r2SCAN meta-GGA gives BaAu [Pnma] a highest phonon energy of 13 meV.

r2SCAN meta-GGA gives InLa2Ge2 [P4/mbm, No. 127] a highest phonon energy of 27 meV.

PBEsol on HSE06 bands with spin–orbit coupling gives holes in ZnO a highest phonon energy of 71 meV.

PBEsol with spin–orbit coupling gives Ir2B3 [P63/mmc, No. 194] a highest phonon energy of 83 meV.

r2SCAN meta-GGA gives TiP-type HfAs [P63/mmc] a highest phonon energy of 32 meV.

r2SCAN meta-GGA predicts that rock-salt ScS [Fm-3m, No. 225] has a highest phonon energy of 41 meV.

DFT (PBEsol) predicts that Ga9Rh2 [Pc, No. 7] has a highest phonon energy of 35 meV.

r2SCAN meta-GGA gives LaAuGe [P63mc] a highest phonon energy of 26 meV.

r2SCAN meta-GGA gives ScGe3 [Cmcm, No. 63] a highest phonon energy of 33 meV.

PBEsol with spin–orbit coupling predicts that Ta5As4 [I4/m, No. 87] has a highest phonon energy of 32 meV.

PBEsol with spin–orbit coupling predicts that HfRuIrIn [F-43m] has a highest phonon energy of 28 meV.

r2SCAN meta-GGA predicts that BaIr2P2 [I4/mmm] has a highest phonon energy of 54 meV.

r2SCAN meta-GGA gives Nb4N5 [I4/m, No. 87] a highest phonon energy of 84 meV.

r2SCAN meta-GGA gives Zr4N5 [C2/m, No. 12] a highest phonon energy of 89 meV.

r2SCAN meta-GGA predicts that Al7Ag2Ca3 [R-3m, No. 166] has a highest phonon energy of 45 meV.

r2SCAN meta-GGA predicts that Rh2ZrIn [I4/mmm] has a highest phonon energy of 30 meV.